triclinic MgCd3Se4O12 (P-1, triclinic) by r2SCAN shifted to the HSE06 gap -> principal index of refraction at λ = 589 nm with vibration direction 40° from c 1.84, n(589 nm) at 10° from the a axis 1.87, refractive index at 589 nm in a direction 24° from the b axis 1.91
Si(001)/Er3Si5(11-21) heterointerface with Ge atoms occupying Si sites, 1.69×10¹⁴ per cm² by HSE06 (remark: an idealized interface; the same calculation in r2SCAN failed its lab check) -> relative energy when substituting for Si in the bulk-like region of Si (main interface site = 0) 0.24 eV, relative energy (Si site in the 3rd Si atomic layer vs. main interface site) 0.21 eV, energy change on moving the impurity from the main interface site to a substitutional site in the first silicon atomic layer 0.01 eV, ΔE vs. main interface site (Si site, 3rd atomic layer of Er3Si5) 0.00 eV, energy at the Si site in bulk Er3Si5 relative to the main interface site 0.19 eV
HfS0.481Te1.519 (P-3m1), random alloy by HSE06 -> energy of the lowest conduction band at M above the valence-band top 0.51 eV, energy gap E_g from the VBM to the CB valley at k ≈ (0, 0.29, 0.26) 0.65 eV
orthorhombic Np2CdMgO8 (Cmmm, orthorhombic) by r2SCAN -> net spin moment 0.00 Bohr magnetons per atom
WIrZn (P4/nmm) by r2SCAN -> bare intraband plasma frequency ħω_p 5.04 eV, smallest principal Drude plasma energy ħω_p 3.76 eV, solar-weighted absorptance of an optically thick sample 42 %, visible transmittance T_vis at a film thickness of 10 nm 14 %, width of the photon-energy range with hyperbolic dispersion 0.00 eV, mean interband ε″ (800–2500 nm) 26
rhombohedral BiGdO3 (R-3, rhombohedral) by r2SCAN -> net spin moment 0.00 Bohr magnetons per atom
tetragonal AgPt4Sr2Sb3 (P-4m2, tetragonal) by PBEsol -> heat of formation -0.70 eV atom⁻¹
cubic ZnCd3S4 (P-43m, cubic), S-on-Zn antisite by r2SCAN with HSE06 band edges -> double donor level (+2/+1) above E_v 0.21 eV, double donor level (+2/+1) below E_c 2.13 eV, donor level (+1/0) above E_v 0.85 eV, donor ionization energy (+1/0) 1.48 eV, acceptor ionization energy (0/-1) 1.71 eV, acceptor level (0/-1) below E_c 0.62 eV
HfTi5C5 (C2/m) by r2SCAN -> density of states at the Fermi level 0.34 per eV per atom
Ba6Ga3O (Cmc21) by r2SCAN -> highest magnetic moment on any atom 0.39 Bohr magnetons, spontaneous magnetization 0.03 T, absolute value of the spin polarization at E_F 71 %, energy gain of the FM state over the most stable alternative spin configuration 27 meV per magnetic atom
Y2Rh3Si (R-3m) by r2SCAN -> density of states at the Fermi level 0.49 per eV per atom
rhombohedral ScAs3S6 (R-3, rhombohedral) by r2SCAN+rVV10 -> net spin moment 0.00 Bohr magnetons per atom
triclinic NpCaLi2Cl8 (P-1, triclinic) by r2SCAN+U -> m(Np) 2.86 Bohr magnetons
CaPd2Au3 (P6/mmm) by r2SCAN -> C11 176 GPa, C12 93.0 GPa, C13 82.5 GPa, C33 226 GPa, C44 40.9 GPa
betaII-ZnLi2SiO4, (110) face, top layer Zn, then O, from the bulk band edges by HSE06 -> E_vac − E_CBM 1.27 eV
rhombohedral Al3Ni4Zr (R-3m, rhombohedral) by r2SCAN -> real part ε_1 of the complex permittivity for 633 nm light -2.5, imaginary part of the relative permittivity at 633 nm 14
HfSe (P-6m2) by r2SCAN -> real part ε_1 of the complex permittivity for 633 nm light 9.0, imaginary part of the relative permittivity at 633 nm 20
monoclinic InSc2Y3N6 (C2/m, monoclinic) by TM -> theoretical min. direct gap 0.741 eV
monoclinic C8H14O10S2 (P21, monoclinic) by r2SCAN+rVV10 -> effective electron mass in the b direction 1.7 m_e
Y4ZnSe2S (P2/m) by r2SCAN -> width of the photon-energy range with hyperbolic dispersion 0.00 eV, mean interband ε″ (800–2500 nm) 23
YPdGa (P-62m) by r2SCAN -> maximum ρλ over the transport axes 18.3 ×10⁻¹⁶ Ω m²
orthorhombic Ag2Rh3Ca8 (Cmmm, orthorhombic) by r2SCAN -> ε_2 at 0.5 eV excluding the intraband (Drude) term 55, ε_2 at 0.75 eV excluding the intraband (Drude) term 44, ε_2 at 1 eV excluding the intraband (Drude) term 39, ε_2 at 1.25 eV excluding the intraband (Drude) term 32, ε_2 at 1.5 eV excluding the intraband (Drude) term 22, ε_2 at 2 eV excluding the intraband (Drude) term 11
rhombohedral HfMgN2 (R-3m, rhombohedral), valence-band holes by HSE06+SOC -> 600 K Seebeck coefficient when doped to 1e+18 carriers per cubic centimeter 669 uV/K, 600 K Seebeck coefficient when doped to 1e+19 carriers per cubic centimeter 472 uV/K, 600 K Seebeck coefficient when doped to 1e+20 carriers per cubic centimeter 288 uV/K, 600 K Seebeck coefficient when doped to 1e+21 carriers per cubic centimeter 132 uV/K
SrCa8Mg2 (C2/m) by r2SCAN -> d_NN(Ca–Mg) 3.31 Å, d_NN(Sr–Ca) 4.02 Å